When Ti<sub>4</sub>PN<sub>2</sub>S (P-6m2, no. 187) is calculated with DFT (r2SCAN), the E above hull is 50 meV/atom, the cohesive energy E<sub>c</sub> is 5.99 eV/atom, the D(E<sub>F</sub>) is 0.40 per eV per atom, the band value of the electronic specific heat coefficient is 7.60 mJ/(mol K²) and the D<sub>calc</sub> is 4.83 g/cm^3.

We ran PBEsol+DMFT on FeB-type titanium monosilicide (TiSi) and found that its Sommerfeld coefficient γ is 1.336 mJ/(mol K²).

We ran r²SCAN+rVV10 on CsBeCrTe<sub>3</sub> (Cmcm, no. 63) and found that its E above hull is 15 meV/atom, its cohesive energy E<sub>c</sub> is 3.35 eV/atom, its D(E<sub>F</sub>) is 0.13 per eV per atom, its band value of the electronic specific heat coefficient is 1.92 mJ/(mol K²), its D<sub>calc</sub> is 5.28 g/cm^3 and its spin-orbit-corrected formation energy per atom is -0.688 eV/atom.

We ran DFT (r2SCAN) on NbSn<sub>2</sub> (Fddd, no. 70) and found that its lattice vibrational entropy at 50 K is 18.0 J/(mol K), its lattice vibrational entropy at 100 K is 48.3 J/(mol K), its lattice vibrational entropy at 200 K is 92.1 J/(mol K), its lattice vibrational entropy at 298 K is 120.3 J/(mol K), its lattice vibrational entropy at 600 K is 171.6 J/(mol K) and its lattice vibrational entropy at 1000 K is 209.4 J/(mol K).

We ran DFT (r2SCAN) on Sc<sub>2</sub>RhGa<sub>3</sub> (P6<sub>3</sub>/mmc, no. 194) and found that its E above hull is 36 meV/atom, its cohesive energy E<sub>c</sub> is 4.48 eV/atom, its D(E<sub>F</sub>) is 0.25 per eV per atom, its band value of the electronic specific heat coefficient is 3.54 mJ/(mol K²) and its D<sub>calc</sub> is 6.69 g/cm^3.

When Fe<sub>2</sub>Pd<sub>3</sub>Pt<sub>2</sub> (Cmmm, no. 65) is calculated with DFT (r2SCAN), the E above hull is 55 meV/atom, the cohesive energy E<sub>c</sub> is 4.89 eV/atom, the D(E<sub>F</sub>) is 0.63 per eV per atom, the band value of the electronic specific heat coefficient is 10.50 mJ/(mol K²), the D<sub>calc</sub> is 13.37 g/cm^3 and the spin-orbit-corrected formation energy per atom is -0.164 eV/atom.

When Pd<sub>2</sub>NiSb<sub>6</sub> (P-31m, no. 162) is calculated with PBEsol+DMFT, the Sommerfeld coefficient γ is 8.586 mJ/(mol K²).

When Sc<sub>2</sub>MnCuGe<sub>4</sub> (Amm2, no. 38) is calculated with PBEsol+DMFT, the Sommerfeld coefficient γ is 27.344 mJ/(mol K²).

When MgAu<sub>14</sub>Ga (P4/mmm, no. 123) is calculated with DFT (r2SCAN), the E above hull is 26 meV/atom, the cohesive energy E<sub>c</sub> is 3.39 eV/atom, the D(E<sub>F</sub>) is 0.33 per eV per atom, the band value of the electronic specific heat coefficient is 12.3 mJ/(mol K²), the D<sub>calc</sub> is 17.05 g/cm^3 and the spin-orbit-corrected formation energy per atom is -0.112 eV/atom.

We ran r²SCAN+rVV10 on YScBiTe (R3m, no. 160) and found that its E above hull is 80 meV/atom, its cohesive energy E<sub>c</sub> is 4.58 eV/atom, its D(E<sub>F</sub>) is 0.37 per eV per atom, its band value of the electronic specific heat coefficient is 3.44 mJ/(mol K²), its D<sub>calc</sub> is 6.90 g/cm^3 and its spin-orbit-corrected formation energy per atom is -1.165 eV/atom.

When non-crystalline Si<sub>17.5</sub>Ti<sub>8.6</sub>La<sub>6.2</sub>Zr<sub>2.1</sub>O<sub>65.6</sub> is calculated with r²SCAN+rVV10 (remark: a learned potential made the glass), the vibrational entropy (300 K) is 2.04 k_B per atom and the zero-point energy per atom is 86.5 meV/atom.

We ran DFT (r2SCAN) on Ca<sub>2</sub>CdO<sub>3</sub> (P-3m1, no. 164) and found that its third-law entropy at 298.15 K is 133.14 J/(mol K).

We ran DFT (r2SCAN) on V<sub>3</sub>Fe (P4/mmm, no. 123) and found that its E above hull is 0.0 meV/atom, its cohesive energy E<sub>c</sub> is 4.75 eV/atom, its D(E<sub>F</sub>) is 0.65 per eV per atom, its band value of the electronic specific heat coefficient is 6.12 mJ/(mol K²) and its D<sub>calc</sub> is 6.80 g/cm^3.

We ran DFT (r2SCAN) on La<sub>2</sub>Mg<sub>16</sub>Bi (R3m, no. 160) and found that its E above hull is 61 meV/atom, its cohesive energy E<sub>c</sub> is 2.10 eV/atom, its D(E<sub>F</sub>) is 0.41 per eV per atom, its band value of the electronic specific heat coefficient is 18.2 mJ/(mol K²), its D<sub>calc</sub> is 3.06 g/cm^3 and its spin-orbit-corrected formation energy per atom is -0.120 eV/atom.

When Au<sub>6</sub>InGa<sub>2</sub> (C2/c, no. 15) is calculated with DFT (r2SCAN), the E above hull is 28 meV/atom, the cohesive energy E<sub>c</sub> is 3.32 eV/atom, the D(E<sub>F</sub>) is 0.26 per eV per atom, the band value of the electronic specific heat coefficient is 5.58 mJ/(mol K²), the D<sub>calc</sub> is 14.4 g/cm^3 and the spin-orbit-corrected formation energy per atom is -0.142 eV/atom.

When MgSc2Fe (P4/mmm) (-2% biaxial strain in the (001) plane) is calculated with PBEsol+DMFT, the Sommerfeld coefficient γ is 5.324 mJ/(mol K²).

We ran r²SCAN+rVV10 on B2 dysprosium monoantimonide (DySb) (remark: 4f levels left out) and found that its E above hull is 428 meV/atom, its D(E<sub>F</sub>) is 0.48 per eV per atom, its band value of the electronic specific heat coefficient is 2.28 mJ/(mol K²), its D<sub>calc</sub> is 8.84 g/cm^3 and its spin-orbit-corrected formation energy per atom is -0.968 eV/atom.

When TiTaWAl (P4mm, no. 99) is calculated with PBEsol+DMFT, the Sommerfeld coefficient γ is 6.408 mJ/(mol K²).

When YCl4 (C2/m) is calculated with r²SCAN+rVV10, the isochoric heat capacity C<sub>V</sub> at T = 50 K is 52.0 J/(mol K), the isochoric heat capacity C<sub>V</sub> at T = 100 K is 83.5 J/(mol K), the isochoric heat capacity C<sub>V</sub> at T = 200 K is 109.0 J/(mol K), the isochoric heat capacity C<sub>V</sub> at T = 298 K is 116.5 J/(mol K), the isochoric heat capacity C<sub>V</sub> at T = 600 K is 122.5 J/(mol K) and the isochoric heat capacity C<sub>V</sub> at T = 1000 K is 124.0 J/(mol K).

When TaVWRu (P4mm, no. 99) is calculated with PBEsol+DMFT, the Sommerfeld coefficient γ is 4.580 mJ/(mol K²).

When Sc<sub>4</sub>Pt<sub>2</sub>Cu<sub>3</sub> (P-3m1, no. 164) is calculated with DFT (r2SCAN), the E above hull is 82 meV/atom, the cohesive energy E<sub>c</sub> is 5.03 eV/atom, the D(E<sub>F</sub>) is 0.62 per eV per atom, the band value of the electronic specific heat coefficient is 13.14 mJ/(mol K²), the D<sub>calc</sub> is 8.21 g/cm^3 and the spin-orbit-corrected formation energy per atom is -0.673 eV/atom.

When zinc-blende beryllia (BeO) is calculated with r²SCAN, quasi-harmonic to first order, at constant pressure, with the electrons' part, if any, the r2SCAN-calculated heat capacity Cp at 300 K is 25.6 J/(mol K). Experimentally, BeO (α, P63mc) has a heat capacity of 6.11 cal/(mol K) (298 K).

We ran PBEsol+DMFT on Zr<sub>4</sub>CoPdP<sub>2</sub> (Pm, no. 6) and found that its Sommerfeld coefficient γ is 13.736 mJ/(mol K²).

We ran r²SCAN+rVV10 on CuReCl6 (C2/m) and found that its E above hull is 32 meV/atom, its cohesive energy E<sub>c</sub> is 3.33 eV/atom, its D(E<sub>F</sub>) is 0.22 per eV per atom, its band value of the electronic specific heat coefficient is 4.16 mJ/(mol K²), its D<sub>calc</sub> is 4.02 g/cm^3 and its spin-orbit-corrected formation energy per atom is -0.823 eV/atom.

We ran PBEsol+DMFT on C14 HfFe<sub>2</sub> and found that its Sommerfeld coefficient γ is 34.77 mJ/(mol K²).

When ScNbCo<sub>2</sub> (110) (P4/mmm, no. 123) (6.4 Å slab) is calculated with PBEsol+DMFT, the Sommerfeld coefficient γ is 11.560 mJ/(mol K²).

We ran DFT (r2SCAN) on Hf2MnCo (Fm-3m) and found that its E above hull is 85 meV/atom, its cohesive energy E<sub>c</sub> is 5.36 eV/atom, its D(E<sub>F</sub>) is 0.35 per eV per atom, its band value of the electronic specific heat coefficient is 3.28 mJ/(mol K²), its D<sub>calc</sub> is 12.58 g/cm^3 and its spin-orbit-corrected formation energy per atom is -0.205 eV/atom.

We ran r²SCAN+rVV10 on La4Ge2AsCl (I4/mmm) and found that its E above hull is 10 meV/atom, its cohesive energy E<sub>c</sub> is 5.20 eV/atom, its D(E<sub>F</sub>) is 0.23 per eV per atom, its band value of the electronic specific heat coefficient is 4.24 mJ/(mol K²) and its D<sub>calc</sub> is 5.81 g/cm^3.

When YIn<sub>2</sub>AlN<sub>4</sub> (I-4, no. 82) is calculated with PET-OMAD-S (machine-learned potential), the min. optical phonon freq. at Γ (imag. as negative) is 122.9 cm^-1, the isotropically averaged linear thermal expansion coefficient (TEC) at 300 K is 3.497 ×10⁻⁶ K⁻¹, the mean Gruneisen parameter ⟨γ⟩ (300 K) is 0.679, the heat capacity at 300 K under constant pressure is 151.68 J/(mol K) and the third-law entropy at 298.15 K is 160.40 J/(mol K).

When NiZnGe (I4/mmm, no. 139) is calculated with DFT (r2SCAN), the E above hull is 32 meV/atom, the cohesive energy E<sub>c</sub> is 3.51 eV/atom, the D(E<sub>F</sub>) is 0.38 per eV per atom, the band value of the electronic specific heat coefficient is 2.67 mJ/(mol K²) and the D<sub>calc</sub> is 7.43 g/cm^3.

When Cu<sub>15</sub>Ti<sub>2</sub>V<sub>3</sub>S<sub>20</sub> (P-42m, no. 111) is calculated with DFT (r2SCAN), the E above hull is 8 meV/atom, the cohesive energy E<sub>c</sub> is 4.25 eV/atom, the D(E<sub>F</sub>) is 0.42 per eV per atom, the band value of the electronic specific heat coefficient is 39.6 mJ/(mol K²) and the D<sub>calc</sub> is 3.87 g/cm^3.

When Pd<sub>3</sub>AuGa<sub>4</sub> (R3, no. 146) is calculated with DFT (r2SCAN), the E above hull is 17 meV/atom, the cohesive energy E<sub>c</sub> is 3.92 eV/atom, the D(E<sub>F</sub>) is 0.17 per eV per atom, the band value of the electronic specific heat coefficient is 3.20 mJ/(mol K²), the D<sub>calc</sub> is 10.85 g/cm^3 and the spin-orbit-corrected formation energy per atom is -0.533 eV/atom.